First-principles data

Compound  Symmetry  Method  E_form [eV atom⁻¹]
BaIn2AgZn  I4mm  PBEsol  -0.33